- Mg1 P2 Sn1 (P-4m2, no. 115): DD-RSH-CAM with spin-orbit coupling theoretical DD-RSH-CAM minimum direct gap minus fundamental gap 0.00 eV
- Ge1 Li2 S4 Sr1 (I-42m, no. 121), Li 1s XPS peak, reference: lithium, in space group 229: DFT-r2SCAN BE relative to the VBM 54.30 eV, XPS binding energy shift -0.40 eV, initial-state contribution to the core-level shift -2.27 eV, final-state screening contribution to the chemical shift 1.87 eV
- 4H-SiC (P63mc, no. 186), antisite carbon on the silicon sublattice adjacent to chlorine at the carbon position: DFT-HSE06 (remark: C_Si–Cl_C(-1) can rearrange into a lower defect; C_Si–Cl_C can rearrange into a lower defect) binding energy (energy cost of separating the pair) for C_Si (q = 0) + Cl_C (q = -1) -> (C_Si-Cl_C) (q = -1) 2.43 eV
- Ag1 Ga4 Zn7 (P-3m1, no. 164): DFT-r2SCAN width of the hyperbolic frequency range 0.00 eV, absorptive part ε2 of the interband dielectric function averaged from 800 to 2500 nm 74
- Ca4ScSe5 (I4/mmm): r2SCAN+rVV10 DOS at the Fermi level 0.22 per eV per atom
- AlInAs2(001) [zincblende (100)]/hexagonal MoTe2(0001): r2SCAN+rVV10 separation work 0.331 J/m2, shortest interfacial contact distance 3.18 Å, interface dipole 0.355 eV
- Al7 Ca6 (R-3m, no. 166): DFT-r2SCAN plasma energy 3.54 eV, vF,rms 4.68 ×10⁵ m/s, resistivity–mean free path product (ρλ) 19.6 ×10⁻¹⁶ Ω m², lowest Drude plasma frequency 2.13 eV, plasma frequency along the direction where it is highest 4.06 eV, ρλ along the most favorable axis 15.5 ×10⁻¹⁶ Ω m²
- Ag1 Cl6 Cs1 Fe1 (C2, no. 5): DFT-HSE06 theoretical bandgap 1.56 eV
- ZrTaNb2 (Fm-3m): DFT-r2SCAN shortest Ta–Nb bond length 2.91 Å, shortest Zr–Nb bond length 2.91 Å
- Nb2 O6 V1 (P42/mnm, no. 136): r2SCAN+U shifted to the HSE06 gap theoretical absorption threshold measured from the band-gap energy 0.12 eV, absorption threshold for vertical transitions at α = 10 μm⁻¹ 1.26 eV, α at 589 nm (direct transitions only) 40 per μm, theoretical maximum power conversion efficiency of a 0.5 μm thick solar cell from direct absorption 25.8 %
- Cl6 K2 Li1 Sc1 (P21/c, no. 14): r2SCAN+rVV10 modulus of the lithium nuclear quadrupole coupling e²Qq/h 0.0070 MHz, highest-frequency Li NQR line 0.0036 MHz, Sc-site Vzz 0.13 ×10²¹ V/m², quadrupole asymmetry parameter for scandium 0.91, modulus of the scandium nuclear quadrupole coupling e²Qq/h 0.693 MHz, highest-frequency Sc NQR line 0.135 MHz
- K2LiAgCl4 (Imma): r2SCAN+rVV10 shortest Li–Cl bond length 2.69 Å, shortest Ag–Cl bond length 2.78 Å, shortest K–Cl bond length 3.00 Å